DFT results

When V2GaSi3 [Fdd2] is calculated with PBEsol, the unit cell volume is 706.3 Å³ and the number of atoms in the cell is 48.